DFT results

| crystal | space group | theory | result |
|---|---|---|---|
| monoclinic GeN₈Si₃Sn₂ | Pm | PBE | cell volume V 178.5 Å³; number of atoms in the cell 14 |
| rhombohedral AuPtSrZn | R3m | PBEsol | cell volume V (hexagonal axes) 264.1 Å³; number of formula units Z 3 |
| tetragonal Na₂Te | I4/mmm | PBE | cell volume V (Z = 2) 197.4 Å³; volume per atom 32.89 Å³ |
| orthorhombic NbO₈Sc₂Ta | Immm | PBEsol | cell volume V 282.4 Å³; number of formula units Z 2; volume per atom 11.76 Å³ |
| orthorhombic Rh₂SbSn | Pmc2₁ | r2SCAN+rVV10 | cell volume V (8 atoms) 146.6 Å³ |
| TiWRu2 | P4/mmm | AM05 | cell volume V 56.98 Å³; number of atoms in the cell 4 |
| GaAlN2 | P3m1 | r²SCAN | cell volume V 43.66 Å³; number of formula units Z 1; volume per atom 10.91 Å³ |
| tetragonal Cl₂Cu₃O₄Sr₂ | I4/mmm | r²SCAN | cell volume V 378.0 Å³; number of formula units Z 2 |
| SrY2O4 | Fd-3m | MACE-MPA-0 (machine-learned potential) | cell volume V (56 atoms) 957.4 Å³ |
| monoclinic Hg₇S₂Te₅ | Cm | MACE-MPA-0+D3(BJ) (machine-learned potential) | cell volume V 910.0 Å³; number of formula units Z 2; volume per atom 32.50 Å³ |
| tetragonal LiMoSi | P4/nmm | PBEsol | cell volume V 95.28 Å³; number of formula units Z 2; volume per atom 15.88 Å³ |
| tetragonal CuEuFSe | P4/nmm | PBEsol | cell volume V (Z = 2) 135.2 Å³ |
| ε-Ag2V4O11 | C2/m | HSE06 | cell volume V (34 atoms) 417.5 Å³; volume per atom 12.28 Å³ |
| tetragonal CuGaY₂ | P4/mmm | MACE-MPA-0 (machine-learned potential) | cell volume V 88.61 Å³; number of atoms in the cell 4; volume per atom 22.15 Å³ |
| tetragonal Al₄CuRh | I422 | PET-OMAD-S (machine-learned potential) | cell volume V (12 atoms) 178.2 Å³; volume per atom 14.85 Å³ |
| tetragonal Al₂Au₂Ba | P4/nmm | PET-MAD-S 1.6 (machine-learned potential) | cell volume V (10 atoms) 226.8 Å³; volume per atom 22.68 Å³ |
| monoclinic Ba₂BrIN₆ | Pm | HSE06 | cell volume V 221.8 Å³; number of atoms in the cell 10 |
| tetragonal Al₂NP | P4/mmm | HISS | cell volume V 48.51 Å³; number of atoms in the cell 4 |
| rhombohedral GeN₈Si₅ | R3̄m | PBE | cell volume V (hexagonal axes) 366.9 Å³; number of formula units Z 3; volume per atom 8.736 Å³ |
| orthorhombic Br₂Cl₃Cs₂HfI | Fmm2 | r²SCAN | cell volume V (Z = 4) 1314 Å³ |
| hexagonal Ag₃Sn | P6̄m2 | SevenNet-l3i5 (machine-learned potential) | cell volume V (Z = 1) 81.20 Å³ |
| rhombohedral F₂Ni | R3̄m | PBE | cell volume V (hexagonal axes) 124.6 Å³; number of formula units Z 3; volume per atom 13.85 Å³ |
| orthorhombic CoF₄K | Pnma | r2SCAN+U | cell volume V 702.7 Å³; number of atoms in the cell 48; volume per atom 14.64 Å³ |
| monoclinic As₂BaP | C2/m | PET-OMAD-S (machine-learned potential) | cell volume V 417.0 Å³; number of atoms in the cell 16 |